Computed values

r²SCAN run on AlAu3Sr4 in Pmm2, no. 25 finished: reflectance trough wavelength = 420 nm, reflectance at the dip minimum = 35 %